DFT results

r2SCAN meta-GGA predicts that orthorhombic IrCoMg in Imma, #74 has a mean Bader charge (Mg) of 1.63 e, a mean Bader charge (Co) of -0.08 e and a mean Bader charge (Ir) of -1.55 e.

r²SCAN+rVV10 gives Fr3SiSe3 in C2/m a mean Bader charge (Fr) of 0.78 e, a mean Bader charge (Si) of 1.63 e and a mean Bader charge (Se) of -1.32 e.

r2SCAN meta-GGA gives orthorhombic Sn3AuNb12 in Pmmm, #47 a mean Bader charge (Nb) of 0.39 e, a mean Bader charge (Au) of -1.74 e and a mean Bader charge (Sn) of -0.98 e.

r2SCAN meta-GGA predicts that NiPtSi2 in P4mm has a mean Bader charge (Ni) of -0.27 e, a mean Bader charge (Pt) of -1.38 e and a mean Bader charge (Si) of 0.83 e.